Computed values

Within r2SCAN+SOC, cubic Mo2 Ta1 Ti1 (Fm-3m) is found to have a unit cell volume of 259.0 Å³, a number of atoms in the cell of 16 and a volume per atom of 16.19 Å³. Within HSE, monoclinic S3 Se1 Si1 Sn2 (Cm) is found to have a volume of the conventional unit cell of 405.6 Å³ and a number of formula units Z of 2. Within r2SCAN+rVV10, beta-SnWO<sub>4</sub> is found to have a unit cell volume of 377.5 Å³ and a number of formula units Z of 4. Within WC, CuPt-ordered InGaAs2 (R3m) is found to have a unit cell volume (hexagonal axes) of 306.5 Å³ and a number of formula units Z of 3. Within HSE, rhombohedral Na1 Nb1 Se3 (R-3) is found to have a unit cell volume (hexagonal axes) of 789.4 Å³ and a number of formula units Z of 6. trigonal Pt1 Sc3 Zn2 (P-3m1) was studied in r²SCAN, where its unit cell volume equals 108.3 Å³, its number of formula units Z equals 1 and its volume per atom equals 18.06 Å³. CaNiPH (P4/nmm) was studied in r²SCAN, where its unit cell volume (Z = 2) equals 113.2 Å³. orthorhombic Cu1 P3 Si2 (Imm2) was studied in r²SCAN, where its cell volume (12 atoms) equals 214.2 Å³. Ba3OsSb2O6 (P-3m1) was studied in r²SCAN, where its unit-cell volume (12 atoms) equals 204.2 Å³. Within r2SCAN+rVV10, Rb3HI2 (P-3m1) is found to have a unit cell volume (6 atoms) of 246.7 Å³. Within GFN1-xTB (tight binding), trigonal S1 Se1 Ti1 (P-3m1) (remark: doubtful: it relaxed to a cell whose proportions differ from the given one's by over 8%) is found to have a unit cell volume of 109.3 Å³ and a number of atoms in the cell of 6. orthorhombic Co2 Mo1 Ta3 (Fmm2) was studied in MACE-MPA-0 (machine-learned potential), where its unit cell volume (Z = 4) equals 362.9 Å³. Within GGA-PBEsol, cubic Ga1 H6 K1 Na2 (Fm-3m) is found to have a volume of the unit cell of 565.5 Å³ and a number of formula units Z of 4. Within r2SCAN+rVV10, CuSc2AlO5 (P3m1) is found to have a conventional cell volume (Z = 1) of 102.6 Å³ and a volume per atom of 11.40 Å³. Within r²SCAN, YNbFe2 (P4/mmm) is found to have a cell volume V of 71.80 Å³, a number of formula units Z of 1 and a volume per atom of 17.95 Å³. Within CHGNet 0.3.0 (machine-learned potential), Sr3HfMn2O9 (P4/mmm) (remark: not the ground state) is found to have a cell volume V of 190.6 Å³, a number of atoms in the cell of 15 and a volume per atom of 12.71 Å³. Within GGA-PBEsol, tetragonal Br1 F2 I3 K2 (I4mm) is found to have a unit-cell volume (16 atoms) of 502.5 Å³. cubic Ag (Fm-3m) was studied in EAM (force field), where its unit-cell volume (4 atoms) equals 68.42 Å³ and its volume per atom equals 17.10 Å³. cubic Ni2 Se4 Si1 (Fd-3m) was studied in PET-OMat-S (machine-learned potential), where its unit cell volume equals 1082 Å³ and its number of atoms in the cell equals 56. Within r²SCAN, cubic Ge1 Li2 Mg1 (F-43m) is found to have a volume of the conventional unit cell of 262.4 Å³ and a number of atoms in the cell of 16. grattarolaite (Fe<sub>3</sub>O<sub>3</sub>(PO<sub>4</sub>)) was studied in r2SCAN+U, where its volume of the conventional unit cell (hexagonal axes, 33 atoms) equals 383.8 Å³. Within GGA-PBEsol, monoclinic Au1 In1 (P2<sub>1</sub>/m) is found to have a conventional cell volume (Z = 2) of 81.96 Å³ and a volume per atom of 20.49 Å³. hexagonal N1 Sn3 Zr5 (P6<sub>3</sub>/mcm) was studied in r²SCAN, where its cell volume (18 atoms) equals 357.5 Å³. Within r²SCAN, cubic ordered NbCoSi<sub>0.25</sub>Ge<sub>0.75</sub> (P-43m) is found to have a unit-cell volume of 180.3 Å³ and a number of atoms in the cell of 12. Within GFN1-xTB (tight binding), monoclinic Ga2 In1 N3 (Cm) is found to have a volume of the conventional unit cell of 341.7 Å³ and a number of formula units Z of 4. Within r2SCAN+rVV10, tetragonal Ga1 Ge4 Rb1 Se10 (I-4) is found to have a unit cell volume (32 atoms) of 1144 Å³ and a volume per atom of 35.76 Å³. orthorhombic Al1 Cr1 Se4 Zn1 (Imma) was studied in r²SCAN, where its unit cell volume equals 589.1 Å³ and its number of atoms in the cell equals 28. Ti2Cu (I4/mmm) was studied in DFT-LDA, where its unit-cell volume (6 atoms) equals 86.00 Å³. Within vdW-DF-cx, rhombohedral Ga3 P1 Se2 (R3m) is found to have a unit cell volume (hexagonal axes) of 417.6 Å³, a number of atoms in the cell of 18 and a volume per atom of 23.20 Å³. Within r2SCAN+rVV10, tetragonal As2 Cd2 Mg1 (P4<sub>2</sub>/nmc) is found to have a volume of the unit cell of 988.8 Å³ and a number of formula units Z of 8. Within GGA-PBEsol, cubic Laves phase YIr<sub>2</sub> is found to have a cell volume V (24 atoms) of 420.8 Å³ and a volume per atom of 17.53 Å³. Within HSEsol, cubic Ir1 Nb3 (Pm-3n) is found to have a unit cell volume (Z = 2) of 132.6 Å³.